## TiPtZn2 (F-43m)
r²SCAN results
distance to the convex hull: 10 meV/atom
crystal binding energy relative to isolated atoms: 3.93 eV/atom
density of states at the Fermi level: 0.38 per eV per atom
unrenormalized Sommerfeld coefficient γ0: 3.60 mJ/(mol K²)
density ρ: 10.67 g/cm3
formation energy per atom including spin-orbit coupling: -0.593 eV/atom

## Sc5RhIr4 intermetallic (P4/mmm)
r²SCAN results
distance to the convex hull: 5 meV/atom
crystal binding energy relative to isolated atoms: 6.52 eV/atom
density of states at the Fermi level: 0.21 per eV per atom
unrenormalized Sommerfeld coefficient γ0: 4.9 mJ/(mol K²)
density ρ: 11 g/cm3
formation energy per atom including spin-orbit coupling: -1.096 eV/atom